Calculated properties

crystal, symmetry, case, theory, remark, result
PrRhC2, Amm2, -, r²SCAN + spin-orbit coupling, "The undoped crystal's own electrons and holes change the coefficient by 10 μV/K or more up to 10²¹ per cm³ at 300 K, up to 10²¹ at 600 K and up to 10²¹ at 900 K, and the second set's often at heavier doping and lower temperature too. Those values, of which some even have their sign reversed, hang on the overlap, and on giving electrons and holes the same relaxation time. r2SCAN can close a real gap", "σ_aa/τ at zero doping and T = 300 K 120 ×10¹⁸ per Ω m s; σ_aa/τ at zero doping and T = 600 K 130 ×10¹⁸ per Ω m s; σ_aa/τ at zero doping and T = 900 K 130 ×10¹⁸ per Ω m s; conductivity-to-relaxation-time ratio (undoped, b direction, 300 K) 100 ×10¹⁸ per Ω m s; conductivity-to-relaxation-time ratio (undoped, b direction, 600 K) 100 ×10¹⁸ per Ω m s; conductivity-to-relaxation-time ratio (undoped, b direction, 900 K) 100 ×10¹⁸ per Ω m s"
Mg4VRh5, "P4/mmm, tetragonal", -, r2SCAN meta-GGA, -, vanadium 3d occupation number per atom 3.7; V 3d-band center vs. E_F (occupied states) -2.74 eV; rhodium 4d occupation number per atom 8.7; Rh 4d-band center vs. E_F (occupied states) -2.28 eV
ErFe4Si2, "Pnnm, orthorhombic", -, r2SCAN meta-GGA, not an altermagnet, current spin polarization along the optimal direction 0.00 %; maximum altermagnetic spin splitting 0.00 eV; mean altermagnetic band splitting 0.000 eV
Gd2Mo2O7, "I41/a, tetragonal", -, r²SCAN+U, -, maximum phonon wavenumber 736 1/cm; average phonon frequency 331 1/cm; Debye temperature θ_D from the average phonon frequency 634 K; largest frequency gap in the phonon band structure 49 1/cm; vibrational zero-point energy 61.5 meV per atom; mass-specific isochoric heat capacity at 298 K 0.350 kJ/(kg K)
InAl2P2As, I-4m2, -, PET-OMAD-S (machine-learned potential), -, elastic modulus C44 44.56 GPa; ν_VRH 0.292; H_V (empirical estimate) 5.206 GPa; isotropic aggregate V_P 5.624 km s⁻¹; polycrystalline shear wave velocity 3.048 km s⁻¹; Debye temperature from elastic constants 357.1 K
LaNi, "R-3m, rhombohedral", -, r2SCAN meta-GGA, without LO-TO splitting, highest optical phonon frequency at Γ 238 1/cm
NbFeSb, "F-43m, cubic", 600 K, r2SCAN meta-GGA, -, cubic anharmonic force as a percentage of the harmonic force at classical thermal displacements 16; percentage share of four-phonon interactions in the scattering of heat-conducting phonons 6; 100 × κ_C/(κ_P + κ_C) 1
Mg2Cd3Se5, "I-4m2, tetragonal", "Mg vacancy, at the chemical potential limit most favorable to the defect", r²SCAN+rVV10 with HSE06 band edges, -, charge-state +4 formation energy (E_F at the VB maximum) 2.01 eV; charge-state +3 formation energy (E_F at the VB maximum) 1.46 eV; charge-state +2 formation energy (E_F at the VB maximum) 1.35 eV; charge-state +1 formation energy (E_F at the VB maximum) 2.22 eV; charge-state 0 formation energy (E_F at the VB maximum) 2.60 eV; charge-state -1 formation energy (E_F at the VB maximum) 3.00 eV
Ag6ZnGa, "P-1, triclinic", -, r2SCAN meta-GGA, -, gallium 4p occupation number per atom 2.6; Ga 4p-band center vs. E_F (occupied states) -3.11 eV
Be4Zn4S7Se, "P3m1, trigonal", -, DFT-LDA, -, volume 16.6 Å³ per atom
La6Ge2VS14, "P3, trigonal", -, r2SCAN meta-GGA, -, average volume of lanthanum atoms by Bader partitioning 20.8 Å³; average volume of germanium atoms by Bader partitioning 12.1 Å³; average volume of vanadium atoms by Bader partitioning 11.4 Å³; average volume of sulfur atoms by Bader partitioning 27.4 Å³
Ba2Pt6GaSb, "C2/m, monoclinic", -, r2SCAN meta-GGA, -, "colour parameter L* 78; colour parameter a* -1; CIELAB b* 1; CIE 1976 a,b chroma 1"
glassy Hf16.67O66.67Si16.67, -, "Sb substituting for Hf, site-averaged", r2SCAN meta-GGA, the same calculation in HSE06 failed its lab check; a learned potential made the glass, charge-state transition level (0/+) referenced to the VBM 1.98 eV; charge-state transition level (-/0) referenced to the VBM 1.40 eV; charge-state transition level (-/+) referenced to the VBM 1.69 eV
Rb5CuO2(CO3), "Pmm2, orthorhombic", -, r2SCAN meta-GGA, -, m_e* 0.85 m₀
CuHg2TeO6, "C2/m, monoclinic", -, r²SCAN+U, -, mean net atomic charge of Cu from Bader analysis 1.28 e; mean net atomic charge of Hg from Bader analysis 1.13 e; mean net atomic charge of Te from Bader analysis 3.37 e; mean net atomic charge of O from Bader analysis -1.15 e
Ta4N5, I4/m, -, r2SCAN meta-GGA, -, heat of formation -1.27 eV atom⁻¹